Crystal	Space group	Case	Functional	Remark	Result
SrGeF	R-3m	-	DFT (r2SCAN)	-	F_vib including zero-point energy at 50 K 32 meV per atom; F_vib including zero-point energy at 100 K 28 meV per atom; F_vib including zero-point energy at 200 K 10 meV per atom; F_vib including zero-point energy at 298 K -19 meV per atom; F_vib including zero-point energy at 600 K -150 meV per atom; F_vib including zero-point energy at 1000 K -383 meV per atom
θ-alumina	C2/m	nitrogen-vacancy pair (N_O–V_Al)	DFT (r2SCAN)	N_O–v_Al(-3) may not be converged; N_O–v_Al can rearrange into a lower defect; v_Al(-3) may not be converged	Eb (N_O× + V_Al′′′ → (N_O–V_Al)′′′, positive = bound) -0.07 eV
Li2LaNpO2Se2	P4mm	-	DFT (r2SCAN)	-	principal EFG component Vzz at the Li site 0.034 ×10²¹ V/m²; quadrupole asymmetry parameter for lithium 0.71; Li quadrupolar coupling magnitude 0.033 MHz; highest-frequency Li NQR line 0.018 MHz; principal EFG component Vzz at the La site 7.94 ×10²¹ V/m²; quadrupole asymmetry parameter for lanthanum 0.00
BaAu4Ga2Al	R-3m	-	DFT (r2SCAN)	-	Drude plasma frequency 5.37 eV; √⟨v_F²⟩ 9.11 ×10⁵ m/s; product of electrical resistivity ρ and carrier mean free path λ 16.5 ×10⁻¹⁶ Ω m²; minimum plasma frequency 2.29 eV; largest principal value of ωp 6.38 eV; resistivity–mean free path product along the best axis 12.1 ×10⁻¹⁶ Ω m²
SrPd4Si2	P42/mnm	-	DFT (r2SCAN)	-	principal EFG component Vzz at the Sr site -3.34 ×10²¹ V/m²; quadrupole asymmetry parameter for strontium 0.60; Sr quadrupolar coupling magnitude 24.6 MHz; highest-frequency Sr NQR line 3.99 MHz; principal EFG component Vzz at the Pd site -4.94 ×10²¹ V/m²; quadrupole asymmetry parameter for palladium 0.23
Yb2Pd2Cd	P4/mbm	-	DFT (r2SCAN)	metallic, and in good metals electrons carry most of the heat	ratio of bulk modulus to shear modulus 2.57; longitudinal wave velocity 3.30 km/s; shear wave velocity 1.67 km/s; mean sound velocity vm 1.87 km/s; θD 200 K; minimum lattice contribution to the thermal conductivity 0.47 W m⁻¹ K⁻¹
La10Sn3Bi3	P-62m	-	DFT (r2SCAN)	-	magnetic moment on the tin atom -0.08 Bohr magnetons; magnetic moment on the bismuth atom -0.05 Bohr magnetons
Lu5Si3C	P63/mcm	-	DFT (r2SCAN)	-	electron occupation of the 5d subshell per lutetium atom 2.1; electron occupation of the 4f subshell per lutetium atom 14; EF-referenced center of mass of the occupied Lu 4f partial DOS -4.46 eV; electron occupation of the 3p subshell per silicon atom 3.1; EF-referenced center of mass of the occupied Si 3p partial DOS -2.11 eV; electron occupation of the 2p subshell per carbon atom 3.3
Sr6Al7O16F	I-42d	iron replacing aluminum (Fe_Al), 16e site (0.02, 0.73, 0.39)	r2SCAN with HSE06 band edges	-	transition level ε(2+/+) measured down from the CBM 4.88 eV; transition level ε(+/0) measured from the VBM 1.46 eV; transition level ε(+/0) measured down from the CBM 3.80 eV; transition level ε(0/-) measured from the VBM 4.68 eV
Hf2PtSe3Te3	Cm	uniaxial strain ε = -2% along [010]	r2SCAN+D3(BJ)	-	minimum optical phonon frequency ω_min at the Γ point (imaginary modes negative) 40.19 cm⁻¹
CoIr2	Pnma	-	DFT (r2SCAN)	-	Co 3d contribution to N(EF) in states per eV per Co atom 1.08; Ir 5d contribution to N(EF) in states per eV per Ir atom 0.87
marcasite-type RuTe2	Pnnm	-	DFT (r2SCAN)	-	average linear CTE at 100 K 4.8 ×10⁻⁶ K⁻¹; average linear CTE at 200 K 7.0 ×10⁻⁶ K⁻¹; average linear CTE at 300 K 7.5 ×10⁻⁶ K⁻¹; average linear CTE at 400 K 7.7 ×10⁻⁶ K⁻¹; average linear CTE at 500 K 7.8 ×10⁻⁶ K⁻¹; average linear CTE at 700 K 7.9 ×10⁻⁶ K⁻¹